DFT results

Calculations on V(F) in 4M-YSeF (2e site (0.91, 0.25, 0.69)) with r2SCAN with HSE06 band edges yield an ε(+/0) − E_v of 2.98 eV and an E_c − ε(+/0) of 0.07 eV.

Calculations on As(S) in Cs1 Dy1 S4 (space group P4/nbm, No. 125) with r2SCAN+rVV10 with HSE06 band edges (remark: 4f levels left out) yield an ε(0/−) − E_v of 0.61 eV and an E_c − ε(0/−) of 1.39 eV.

Calculations on the Oᵢ–Oᵢ complex in zinc-blende Si₀.₅Ge₀.₅ (space group F-43m, No. 216) (modeled as an ordered alloy) with HSE (remark: O_i–O_i(+2) can rearrange into a lower defect; the host may rearrange around O_i–O_i(+2); at or just beyond a band edge in HSE06) yield an ε(2+/0) − E_v of -0.10 eV and an E_c − ε(2+/0) of 1.19 eV.

With r2SCAN with HSE06 band edges, we obtain for Er(Hf) in Hf3 N2 O3 (space group Cmcm, No. 63) (Wyckoff position 4c at (0, 0.19, 0.25)) (remark: further charges may be stable; 4f levels left out) an ε(0/−) − E_v of 0.50 eV and an E_c − ε(0/−) of 4.08 eV.

Calculations on Sn on Zn's site in ilmenite-type ZnSnO3 (space group R-3) with r2SCAN with HSE06 band edges (remark: further charges may be stable) yield an ε(2+/+) − E_v of 3.29 eV, an E_c − ε(2+/+) of 0.07 eV, an ε(+/0) − E_v of 3.34 eV and an E_c − ε(+/0) of 0.02 eV.

With HSE, we obtain for N on Se's site in Cs3B6H12Se4Br (space group P63mc) (site 6c at 0.23 0.77 0.6) an ε(+/0) − E_v of 0.39 eV, an E_c − ε(+/0) of 5.23 eV, an ε(0/−) − E_v of 2.38 eV and an E_c − ε(0/−) of 3.24 eV.

Calculations on C(O) in non-crystalline O₀.₆₃₆₄La₀.₁₈₁₈Si₀.₁₈₁₈ (site-to-site average) with r²SCAN (remark: the same calculation in HSE06 failed its lab check; a learned potential made the glass) yield an ε(2+/−) − E_v of 2.16 eV.

Calculations on Mn(Cu) in Cu2 S3 Si1 (space group Cmc2₁, No. 36) with r2SCAN with HSE06 band edges (remark: further charges may be stable) yield an ε(+/0) − E_v of 1.75 eV and an E_c − ε(+/0) of 0.64 eV.

Calculations on Sr(Ag) in Ag2 Cd1 S3 Se1 Sn1 (space group Cm, No. 8) with HSE yield an ε(+/0) − E_v of 1.11 eV and an E_c − ε(+/0) of 0.02 eV.

With r2SCAN with HSE06 band edges, we obtain for Cr(Cu) in Au1 Cu1 Ga2 O4 (space group P-6m2, No. 187) an ε(+/0) − E_v of 0.78 eV and an E_c − ε(+/0) of 0.71 eV.

With DD-RSH-CAM, we obtain for N(S) in Ag1 Al2 Cu1 S4 (space group I-42m, No. 121) (remark: further charges may be stable) an ε(0/−) − E_v of 1.77 eV and an E_c − ε(0/−) of 1.52 eV.

With HSE, we obtain for Ca on Hf's site next to Si on Hf's site in monoclinic HfO2 (space group P21/c) (remark: the host may rearrange around Ca_Hf–Si_Hf(+1); a lower state of Ca_Hf–Si_Hf(+1) may be missing; the host may rearrange around Ca_Hf–Si_Hf(0)) an ε(+/0) − E_v of 0.56 eV and an E_c − ε(+/0) of 5.12 eV.